Computed values

Formula  Symmetry  Method  Result
monoclinic Ba3SrCo4O12  Pm, monoclinic  r2SCAN+U shifted to the HSE06 gap  index of refraction for b-polarized light (589 nm) 2.34; refractive index along c* at a wavelength of 589 nm 2.34; n (E ∥ a, λ = 589 nm) 2.71
monoclinic Na2CdThS4  P2/m, monoclinic  r2SCAN shifted to the HSE06 gap  n(589 nm) nearly ⊥ ab 2.32; 589 nm refractive index along an indicatrix axis inclined at 4° to a 2.45; index of refraction for b-polarized light (589 nm) 2.48
triclinic PbInTiI6  P1, triclinic  r2SCAN+U+rVV10 shifted to the HSE06 gap  589 nm refractive index along an indicatrix axis inclined at 30° to a 2.65; n (λ = 589 nm, E at 36° to b) 2.82; index of refraction at 589 nm for light polarized 23° from the c-axis 3.08
trigonal Rb6OSe2  P-3m1, trigonal  r2SCAN+rVV10 shifted to the HSE06 gap  n(E ⊥ c) at 589 nm 1.97; refractive index nc at 589 nm 2.00